Computed values

rhombohedral Sn7Ge9O24 (space group R3, #146) by DFT (r2SCAN) → hole Fröhlich coupling constant α 1.62, binding energy of the large hole polaron 116.0 meV, m_pol* (large hole polaron) 0.901 m_0, high-frequency dielectric constant ε_∞ used in the polaron model 4.07, total (electronic + ionic) dielectric constant used for polaron modeling 9.2, average LO phonon energy 70 meV
trigonal KMgRhCl6 (space group P312, #149) by DFT-PBEsol → bulk modulus K 20 GPa
monoclinic CsTm(SeO3)Cl2 (space group P2_1/c, #14) by r2SCAN shifted to the HSE06 gap → principal refractive index at 589 nm (axis inclined 26° to c) 1.67, real part of the refractive index for E ∥ b at 589 nm 1.68, real part of the refractive index at 589 nm with the electric field 13° off the a axis 1.73
triclinic Sn2Te3 (space group P-1, #2) by r2SCAN+rVV10 → volume 33.8 Å3/atom
tetragonal Pd6AgGe (space group P4/mmm, #123) by DFT (r2SCAN) → ħω_p 4.70 eV, r.m.s. Fermi speed 4.59 ×10⁵ m/s, resistivity–mean free path product (ρλ) 11.1 ×10⁻¹⁶ Ω m², minimum plasma frequency 4.41 eV, maximum plasma energy ħω_p 5.24 eV, ρλ product along the best axis 9.02 ×10⁻¹⁶ Ω m²
cubic NaKTe (space group F-43m, #216) by PET-MAD-S 1.6 (machine-learned potential) → bulk modulus K 17 GPa
RuCu3 (space group Pmmm) by PET-MAD-S 1.6 (machine-learned potential) → wavenumber of the lowest-lying optical phonon at the Brillouin zone centre (negative if imaginary) 104.9 1/cm
orthorhombic Cd2SeTe (space group Pmc2_1, #26), (110)-oriented surface, t_film = 11.5 Å by DFT-PBEsol → calculated minimum direct band gap 1.179 eV
orthorhombic In3GaAl2As6 (space group C222, #21) by AM05 → average electron effective mass 0.04 m_0
BaPtTeS6 (space group P-31c) by PET-OMat-S (machine-learned potential) → formation energy per atom -0.42 eV atom⁻¹
triclinic C16H20Mo6N6NiO22 (space group P-1, #2) by r2SCAN+rVV10 → electron effective mass along [100] 0.86 m_0, electron effective mass m_e* at 3° from c 13 m_0
FeSn2Ge (space group P42/mnm) by DFT (r2SCAN) → volume 21.0 Å3/atom
Ba8Ir2Au (space group C2/m) by DFT (r2SCAN) → density of states at the Fermi level 0.66 per eV per atom
CuAlGeS4 (space group I-4), at 600 K by DFT (r2SCAN) → 50% thermal conductivity accumulation frequency 40 1/cm, 90% thermal conductivity accumulation frequency 70 1/cm
double perovskite NaPr2IrO6, (010)-oriented surface, outermost layer O, subsurface O, from the bulk band edges by hybrid DFT (HSE06) (remark: 4f levels left out) → surface ionization potential 5.57 eV
tetragonal Li8N2Te (space group I4_1md, #109), tellurium on the nitrogen site (Te_N) by hybrid DFT (HSE06) (remark: further charges may be stable) → ε(+1/0) − E_v 3.36 eV, E_c − ε(+1/0) 0.03 eV